Simulation summary

At the r²SCAN level, NaHF2 (R-3m) shows a unit cell volume (hexagonal axes, Z = 3) of 140.1 Å³ and a volume per atom of 11.67 Å³. At the r2SCAN+rVV10 level, rhombohedral C3GeSn4 (R3m) shows a unit cell volume (hexagonal axes) of 446.5 Å³ and a number of atoms in the cell of 24. At the r²SCAN level, rhombohedral Al4CeGe2Pt (R-3m) shows a unit cell volume (hexagonal axes, 24 atoms) of 485.3 Å³. At the r2SCAN+U level, Li2NiF4 (Imma) shows a unit cell volume of 282.8 Å³, a number of formula units Z of 4 and a volume per atom of 10.10 Å³. At the SevenNet-l3i5 (machine-learned potential) level, tetragonal F2In2Mg3O5 (I4/mmm) shows a unit cell volume (Z = 2) of 324.4 Å³ and a volume per atom of 13.52 Å³. According to PBEsol, tetragonal GaSiSrZn2 (I4mm) has a unit cell volume (10 atoms) of 189.2 Å³. At the r²SCAN level, orthorhombic As2Pd4Rb (Cmmm) shows a unit cell volume of 294.7 Å³ and a number of atoms in the cell of 14. At the r2SCAN+rVV10 level, orthorhombic Ni3PdSb3 (Pbcm) shows a unit cell volume (Z = 4) of 462.0 Å³. At the PBE+U level, monoclinic FeMnO5Rb6 (Cm) shows a unit cell volume of 626.1 Å³, a number of atoms in the cell of 26 and a volume per atom of 24.08 Å³. According to PBEsol, monoclinic Ba2BrClO2Zn (Cm) has a unit cell volume of 326.1 Å³ and a number of formula units Z of 2. At the r²SCAN level, orthorhombic ErNiSi3 (Cmmm) shows a unit cell volume (20 atoms) of 318.6 Å³ and a volume per atom of 15.93 Å³. According to r²SCAN, PtBe8Sn3Si4As16 (I-4) has a unit cell volume of 1293 Å³ and a number of atoms in the cell of 64. At the r²SCAN level, hexagonal BrF2Rb (P6_3/mmc) shows a unit cell volume (8 atoms) of 216.2 Å³ and a volume per atom of 27.02 Å³. At the HSE06 level, tetragonal Ca2PdPt (P4/mmm) shows a unit cell volume of 85.61 Å³ and a number of formula units Z of 1. According to r2SCAN+SOC, hexagonal GaInLu4N2 (P-6m2) has a unit cell volume of 148.3 Å³, a number of formula units Z of 1 and a volume per atom of 18.54 Å³. According to PBE, monoclinic GeO7SiY2 (Cm) has a unit cell volume (22 atoms) of 306.3 Å³. At the r²SCAN level, monoclinic Li11O16P4 (P2_1/m) shows a unit cell volume (Z = 2) of 630.5 Å³ and a volume per atom of 10.17 Å³. At the PET-OMat-S (machine-learned potential) level, tetragonal Hf2IN3Zn (P4/mmm) shows a unit cell volume of 106.4 Å³, a number of atoms in the cell of 7 and a volume per atom of 15.20 Å³. At the PET-OMat-S (machine-learned potential) level, tetragonal AlGa3In4P8 (P-4m2) shows a unit cell volume (16 atoms) of 376.3 Å³. At the SevenNet-l3i5 (machine-learned potential) level, MnS (P63/mmc) shows a unit cell volume (Z = 2) of 67.20 Å³. At the r²SCAN level, rhombohedral Cl2HTl (R-3m) shows a unit cell volume (hexagonal axes) of 394.1 Å³ and a number of formula units Z of 3. At the r²SCAN level, rhombohedral B3CdHf2 (R-3m) shows a unit cell volume (hexagonal axes) of 459.4 Å³, a number of formula units Z of 6 and a volume per atom of 12.76 Å³. According to LDA, tetragonal Pb2SSe (P4/mmm) has a unit cell volume of 103.3 Å³ and a number of atoms in the cell of 4. At the r²SCAN level, rhombohedral F3NaPb (R3c) shows a unit cell volume (hexagonal axes, Z = 6) of 473.7 Å³ and a volume per atom of 15.79 Å³. At the r²SCAN level, hexagonal Co3Pd (P6_3/mmc) shows a unit cell volume (8 atoms) of 95.28 Å³. According to LDA, orthorhombic AlAs2GaIn2P2 (Fmm2) has a unit cell volume of 748.4 Å³ and a number of atoms in the cell of 32. According to EAM (force field), Fe2Co3Pt3 (P-4m2) has a unit cell volume (Z = 1) of 98.91 Å³ and a volume per atom of 12.36 Å³. At the PBEsol level, hexagonal GeNa2SnZn2 (P-6m2) shows a unit cell volume of 123.9 Å³, a number of formula units Z of 1 and a volume per atom of 20.65 Å³. At the PBEsol level, orthorhombic AgHgLiTaTe4 (P222) shows a unit cell volume (8 atoms) of 291.6 Å³. According to PBEsol, α-NaS (P-62m) has a unit cell volume of 262.7 Å³ and a number of atoms in the cell of 12. According to r²SCAN, tetragonal Al2InN4Sc (P4/mmm) has a unit cell volume of 83.37 Å³ and a number of atoms in the cell of 8. At the PBE level, CaTiO2S (P4/mmm) shows a unit cell volume of 75.10 Å³ and a number of atoms in the cell of 5.